Calculated properties

r2SCAN+D4 run on Cl2 Ga1 H1 [C2/c] finished: cell volume (Z = 8) = 713.0 Å³
HSE06 run on Ir1 Mo1 Nb1 Ru1 [Pmmm] finished: unit cell volume = 59.90 Å³, number of atoms in the cell = 4
WC run on As1 Ga1 In2 Sb2 [Imm2] finished: unit cell volume = 364.3 Å³, number of formula units Z = 2
r2SCAN+rVV10 run on C₂₈H₂₂Cd₃O₂₀P₄ [P-1] finished: conventional cell volume (77 atoms) = 799.3 Å³
r2SCAN+SOC run on silver indium telluride [R-3m] finished: cell volume V (hexagonal axes, 12 atoms) = 327.1 Å³
r2SCAN run on Mn2 Ru1 V3 [P4/mmm] finished: cell volume V = 80.22 Å³, number of formula units Z = 1
r2SCAN run on Hf4NbC3N2 [Imm2] finished: unit-cell volume (20 atoms) = 237.1 Å³
PBE run on Hf2 Ir2 Sn1 [P4/mbm] finished: unit cell volume = 190.6 Å³, number of atoms in the cell = 10, volume per atom = 19.06 Å³
r2SCAN+rVV10 run on In7 Ir9 S24 [C2/m] finished: conventional cell volume = 1635 Å³, number of formula units Z = 2, volume per atom = 20.44 Å³
LDA run on Ge2 Nb1 W1 [P-6m2] finished: conventional cell volume (4 atoms) = 63.08 Å³
HSE06+D3 run on Hf2S [P63/mmc] finished: volume of the conventional unit cell = 110.0 Å³, number of atoms in the cell = 6
r2SCAN run on Fe1 Rh1 V1 [I4mm] finished: unit-cell volume = 79.32 Å³, number of formula units Z = 2
PET-MAD-S 1.6 (machine-learned potential) run on As1 Co2 Sb1 Te2 [P2₁] finished: conventional cell volume = 230.3 Å³, number of formula units Z = 2, volume per atom = 19.19 Å³
r2SCAN+rVV10 run on KAlHfSiN4 [P21/m] finished: volume of the unit cell = 194.1 Å³, number of formula units Z = 2
PBEsol run on C4 Ta3 Ti1 [C2/m] finished: cell volume = 171.6 Å³, number of formula units Z = 2
MACE-MPA-0 (machine-learned potential) run on Pt4 Ru2 Sc3 Zr3 [I4/mmm] finished: cell volume (Z = 2) = 434.0 Å³, volume per atom = 18.08 Å³
r2SCAN run on Pd4 Pt1 V1 [P2/m] finished: conventional cell volume = 88.56 Å³, number of atoms in the cell = 6, volume per atom = 14.76 Å³
HSE06 run on Mg8 Se1 Te7 [Fmm2] finished: unit cell volume = 2089 Å³, number of formula units Z = 4
r2SCAN run on Ba1 Pb6 Sr1 [Fm-3m] finished: unit cell volume = 1035 Å³, number of formula units Z = 4
Stillinger-Weber (force field) run on wurtzite cadmium telluride finished: cell volume V = 135.9 Å³, number of atoms in the cell = 4, volume per atom = 33.98 Å³
PBEsol run on L12 Ni₃Ge finished: cell volume (Z = 1) = 43.83 Å³, volume per atom = 10.96 Å³
PBE run on Ni2 Se1 Te1 [P-6m2] finished: unit cell volume (4 atoms) = 68.01 Å³
MACE-MPA-0 (machine-learned potential) run on As2 Cd2 Cs1 Rb1 [P4mm] finished: unit cell volume = 197.7 Å³, number of formula units Z = 1
r2SCAN run on Al2 Ru1 Si1 [I-4] finished: unit cell volume (32 atoms) = 490.9 Å³
vdW-DF-cx run on Tm2CdS4 [Fd-3m] finished: cell volume (Z = 8) = 1349 Å³
HSE12s run on SrCuO2 [Cmcm] finished: unit cell volume = 226.3 Å³, number of formula units Z = 4
r2SCAN+rVV10 run on Bi3 Hf3 Ni3 Sb1 [R3c] finished: unit cell volume (hexagonal axes) = 1159 Å³, number of atoms in the cell = 60, volume per atom = 19.32 Å³
LDA run on Al1 B2 N6 Sc3 [Cm] finished: unit cell volume = 280.3 Å³, number of formula units Z = 2, volume per atom = 11.68 Å³
PBEsol+D3(BJ)-ATM run on InO [I4/mmm] finished: volume of the unit cell = 142.7 Å³, number of formula units Z = 4
PBE run on Al1 O6 Pb2 Ta1 [P4/mmm] finished: unit-cell volume (Z = 1) = 125.7 Å³, volume per atom = 12.57 Å³
r2SCAN run on Sr2Pt4Ga3As [P-4m2] finished: volume of the unit cell = 198.1 Å³, number of atoms in the cell = 10
MACE-MPA-0 (a learned potential that was trained on PBE), at its own relaxed structure and not DFT's run on La3Ni [Pnma] finished: unit cell volume (16 atoms) = 478.1 Å³, volume per atom = 29.88 Å³